DFT results

## MoAl5 [P6322]
PBEsol+DMFT results
electronic heat capacity coefficient γ: 2.610 mJ/(mol K²)

## TiAuB [P-3m1]
PBEsol+DMFT results
electronic heat capacity coefficient γ: 2.913 mJ/(mol K²)

## PtRh2Al4 [Cmmm]
PBEsol+DMFT results
electronic heat capacity coefficient γ: 5.257 mJ/(mol K²)

## CrP2, (100) thin film, approximately 7 Å thick, with W on the outermost Cr sites
PBEsol+DMFT results
electronic heat capacity coefficient γ: 2.808 mJ/(mol K²)

## Ti4Ir2Si3Ge [Amm2]
PBEsol+DMFT results
electronic heat capacity coefficient γ: 19.31 mJ/(mol K²)

## Ta2CoRu5 [I4/mmm]
PBEsol+DMFT results
electronic heat capacity coefficient γ: 27.424 mJ/(mol K²)

## MoCo3 [Pm-3m]
PBEsol+DMFT results
electronic heat capacity coefficient γ: 18.472 mJ/(mol K²)

## LaCo3Al2 [P6/mmm]
PBEsol+DMFT results
electronic heat capacity coefficient γ: 30.324 mJ/(mol K²)